{"compound": "HfAu", "space_group": "P4/mmm", "method": "r2SCAN", "volume of the unit cell [Å³]": 38.20, "number of atoms in the cell": 2}
{"compound": "Ti2TaHfSi4", "space_group": "Pmmm", "method": "PBEsol", "conventional cell volume [Å³]": 121.6, "number of formula units Z": 1}
{"compound": "Au2Al3", "space_group": "P-3m1", "method": "PBEsol", "conventional cell volume (5 atoms) [Å³]": 88.38}
{"compound": "Gd8Lu7YO24", "space_group": "P-1", "method": "r2SCAN", "unit-cell volume [Å³]": 552.8, "number of atoms in the cell": 40}